Computed values

Formula	Symmetry	Functional	Unit cell volume [Å³]	Number of atoms in the cell
Sc2RuGe2	C2/m	r2SCAN meta-GGA	360.6	20